Computed values

tetragonal intermetallic Sc4TiCd5 (space group P4/mmm)
functional: TM
unit-cell volume (Z = 1): 208.4 Å³
volume per atom: 20.84 Å³

trigonal Ga4Al2PSb5 (space group P3m1)
functional: TPSSh
unit-cell volume: 330.5 Å³
number of atoms in the cell: 12
volume per atom: 27.55 Å³